{"formula": "Sc2Ge2S5", "sg": "P-3m1", "xc": "rev-vdW-DF2", "unit cell volume [Å³]": 186.0, "number of atoms in the cell": 9}
{"formula": "tetragonal Y5Au4Al", "sg": "P4/mmm", "xc": "r²SCAN", "conventional cell volume [Å³]": 231.8, "number of atoms in the cell": 10, "volume per atom [Å³]": 23.18}
{"formula": "tetragonal SiTi", "sg": "I-4m2", "xc": "PET-OMAD-S (machine-learned potential)", "cell volume V (Z = 2) [Å³]": 61.93}
{"formula": "C10Br8N2", "sg": "P21/c", "xc": "r2SCAN+D3(BJ)", "conventional cell volume (Z = 2) [Å³]": 831.3}
{"formula": "hexagonal BiHAt2", "sg": "P63/mmc", "xc": "rVV10", "conventional cell volume [Å³]": 245.3, "number of atoms in the cell": 8, "volume per atom [Å³]": 30.67}
{"formula": "monoclinic KMn4Fe2O11(OH)", "sg": "C2/m", "xc": "r2SCAN+U", "cell volume (80 atoms) [Å³]": 848.0}
{"formula": "tetragonal MoCrGa", "sg": "I4mm", "xc": "r²SCAN", "cell volume (6 atoms) [Å³]": 85.44}
{"formula": "orthorhombic Ag3In2", "sg": "Fddd", "xc": "PBEsol", "unit cell volume (Z = 8) [Å³]": 776.7}
{"formula": "monoclinic Ba2CaPb2Sn4", "sg": "C2/m", "xc": "r2SCAN+rVV10", "unit-cell volume [Å³]": 617.0, "number of formula units Z": 2, "volume per atom [Å³]": 34.28}
{"formula": "monoclinic In4GaAs5", "sg": "Cm", "xc": "PET-MAD-S 1.6+D3(BJ) (machine-learned potential)", "unit cell volume [Å³]": 538.0, "number of formula units Z": 2}
{"formula": "tetragonal Ag2HgSiTe4", "sg": "I-4", "xc": "r2SCAN+rVV10", "volume of the unit cell (Z = 2) [Å³]": 496.6}
{"formula": "tetragonal NbW4", "sg": "I4/m", "xc": "r2SCAN+SOC", "cell volume V (Z = 2) [Å³]": 162.6}
{"formula": "orthorhombic MnPtNi4", "sg": "Cmmm", "xc": "PBEsol", "conventional cell volume (Z = 2) [Å³]": 138.7}
{"formula": "tetragonal VSn3", "sg": "I4/mmm", "xc": "PBEsol", "conventional cell volume [Å³]": 178.0, "number of formula units Z": 2}
{"formula": "rhombohedral Cd3MnSe4", "sg": "R3m", "xc": "r²SCAN", "remark": "not the ground state", "unit-cell volume (hexagonal axes, Z = 3) [Å³]": 672.2}
{"formula": "tetragonal LaHf4Zn8", "sg": "I4/mmm", "xc": "r²SCAN", "cell volume V (26 atoms) [Å³]": 474.5}
{"formula": "NaAgAu2Br6", "sg": "P1", "xc": "r2SCAN+rVV10", "unit cell volume (10 atoms) [Å³]": 286.6}
{"formula": "monoclinic In2GaAl2As5", "sg": "Cm", "xc": "PBEsol", "cell volume (20 atoms) [Å³]": 497.0, "volume per atom [Å³]": 24.85}
{"formula": "tetragonal IrAlO4", "sg": "I41md", "xc": "MACE-MPA-0 (machine-learned potential)", "unit cell volume (24 atoms) [Å³]": 242.3}
{"formula": "6H-SiC", "sg": "P63mc", "xc": "PET-OMat-S (machine-learned potential)", "unit cell volume (Z = 6) [Å³]": 125.8, "volume per atom [Å³]": 10.49}
{"formula": "monoclinic Hf3Ni2Si3Ge", "sg": "Cm", "xc": "HSE06", "cell volume [Å³]": 273.0, "number of formula units Z": 2, "volume per atom [Å³]": 15.17}
{"formula": "triclinic CoSn2F6·6H2O", "sg": "P-1", "xc": "r2SCAN+U+rVV10", "volume of the unit cell (27 atoms) [Å³]": 285.4}
{"formula": "tetragonal AgIn5", "sg": "P4/mmm", "xc": "r²SCAN", "cell volume V [Å³]": 146.3, "number of atoms in the cell": 6}
{"formula": "monoclinic CsPt8Si8", "sg": "C2/m", "xc": "r²SCAN", "unit cell volume [Å³]": 651.4, "number of formula units Z": 2, "volume per atom [Å³]": 19.16}
{"formula": "orthorhombic Pb3TiO4", "sg": "Pnma", "xc": "r2SCAN+U+rVV10", "volume of the unit cell [Å³]": 1093, "number of formula units Z": 8}
{"formula": "tetragonal Ba3O(O2)2", "sg": "I4mm", "xc": "r²SCAN", "unit cell volume (16 atoms) [Å³]": 292.8, "volume per atom [Å³]": 18.30}
{"formula": "V2WCN2", "sg": "Pm", "xc": "SevenNet-l3i5 (machine-learned potential)", "volume of the unit cell (6 atoms) [Å³]": 60.42}
{"formula": "C40 WSi2", "xc": "PBEsol", "unit-cell volume (Z = 3) [Å³]": 120.2}
{"formula": "RuCo4Al5", "sg": "Cmmm", "xc": "PBEsol", "volume of the unit cell (Z = 2) [Å³]": 233.9}
{"formula": "hexagonal ScInZr2S6", "sg": "P63/mcm", "xc": "r2SCAN+rVV10", "unit cell volume (Z = 2) [Å³]": 527.8}
{"formula": "InB3N2As2", "sg": "P3m1", "xc": "r2SCAN-L", "unit cell volume [Å³]": 100.1, "number of atoms in the cell": 8, "volume per atom [Å³]": 12.51}
{"formula": "monoclinic ZrTi3Si2Ge2", "sg": "Pm", "xc": "r²SCAN", "unit cell volume (8 atoms) [Å³]": 129.0, "volume per atom [Å³]": 16.12}